DFT results

compound; space group; functional; remark; result
HfMoCN; P31m; GGA-PBEsol; -; volume of the unit cell (12 atoms) 140.2 Å³
KLaSiSe4; P21; r²SCAN; -; "unit cell volume (14 atoms) 417.3 Å³; volume per atom 29.81 Å³"
trigonal Mg2Hg4Se3Te3; P3m1, trigonal; GGA-PBE; -; "conventional cell volume 394.2 Å³; number of formula units Z 1"
orthorhombic HfAl2Ga; F222, orthorhombic; DFT-LDA; -; volume of the conventional unit cell (16 atoms) 261.0 Å³
NaMgVO4; R-3; r2SCAN+rVV10; -; "volume of the unit cell (hexagonal axes) 570.8 Å³; number of formula units Z 6"
monoclinic YZrNi2; P21/m, monoclinic; r²SCAN; -; "volume of the unit cell 145.7 Å³; number of formula units Z 2"
orthorhombic YPt5Si3; Cmcm, orthorhombic; r²SCAN; -; "unit cell volume 610.9 Å³; number of atoms in the cell 36"
orthorhombic Ni2PdAgIn2; Amm2, orthorhombic; r²SCAN; -; "cell volume (12 atoms) 214.4 Å³; volume per atom 17.87 Å³"
GeGaBiSe; P3m1; BLYP+D3; doubtful: it relaxed to a cell whose proportions differ from the given one's by over 8%; volume of the conventional unit cell (Z = 1) 120.1 Å³
TlCa2LuO5; C2/m; r²SCAN; -; "unit cell volume 496.4 Å³; number of formula units Z 4"
tetragonal SmBiO2Br2; P4mm, tetragonal; CHGNet 0.3.0 (machine-learned potential); doubtful: it relaxed to a cell whose proportions differ from the given one's by over 8%; "unit-cell volume 145.2 Å³; number of atoms in the cell 6"
fluorite-type nickel disilicide; -; GFN1-xTB (tight binding); -; volume of the conventional unit cell (12 atoms) 179.7 Å³